DFT results

DFT (r2SCAN) gives CuGeSbTe (space group R3m) (+1.2% shear strain between [0001] and [11-20]) an average DOS within approximately ±0.2 eV of the Fermi level of 0.178 states/eV per atom, a mean Fermi speed of 4.984 10⁵ m/s, a strain-induced change in total energy of 0.301 meV per atom and a τ of 0.293 GPa. r2SCAN+rVV10 gives AuBa2CuP2 (space group P-6m2) a plasma energy of 1.72 eV, a root-mean-square Fermi velocity of 4.65 ×10⁵ m/s, a ρ0λ product of 81.2 ×10⁻¹⁶ Ω m², a lowest plasma frequency ωp of 0.97 eV, a maximum plasma frequency of 1.99 eV and a ρλ product along the best axis of 63.6 ×10⁻¹⁶ Ω m². DFT (PBEsol) predicts that a neutral Ca-site vacancy (V_Ca) (site 2 of 3) in As4Ca5P4 (space group C2/m) (26-site supercell) (remark: doubtful: the moment doesn't fit the electron count, so bands are partly filled on this k-mesh) has a net spin magnetisation per cell of 0.983 μB and a largest atomic spin magnetic moment of 0.101 μB. hybrid DFT (HSE06) predicts that Ba3Ge2O6Sr (space group P-3m1) (biaxial ε∥ = +2%, (10-10) plane) has a theoretical VBM–CBM gap of 3.0 eV. DFT (r2SCAN) gives Ge3La2Rh4Sb (space group P-4m2) a shear modulus of 48.1 GPa, a Young modulus of 129 GPa, a Poisson's ratio (μ) of 0.34, a calculated density of 8.83 g/cm³, an incompressibility K of 136 GPa and an A^U of 0.26. r2SCAN+U predicts that MgV5O12 (space group P1) has a mean atomic volume of 11 Å³/atom. DFT (PBEsol) gives F5LaSr (space group P4/mmm) a hole effective mass mh* harmonically averaged over directions of 2.393 mₑ. DFT (r2SCAN) predicts that LuO9Ta3 (space group P21/m) has a cohesive energy Ec including the spin-orbit interaction of 7.30 eV per atom. r2SCAN+rVV10 predicts that C15H24CrN3 (space group R3) has a rate of change of the band gap with pressure of -23.7 meV/GPa, a theoretical V(dE_g/dV) of 0.28 eV, a theoretical direct-gap volume deformation potential aV of -0.41 eV, a log-log slope of magnetic moment versus volume of 0.02 and an incompressibility K of 11.7 GPa. r2SCAN+rVV10 predicts that Ag3VSe3S (space group R3m) (at 300 K) has a lattice thermal conductivity (κl) along [100] of 1.0 W/m·K, a b-axis lattice thermal conductivity of 1.0 W/m·K and a κL along c of 1.4 W/m·K. hybrid DFT (HSE06) predicts that Ag3AuSn2 (space group P-3m1) has a theoretical VBM–CBM gap of 0.0 eV. DFT (r2SCAN) gives CuF6K2Na elpasolite (remark: without LO-TO splitting) a highest phonon wavenumber at q = 0 (without LO–TO splitting) of 531 1/cm.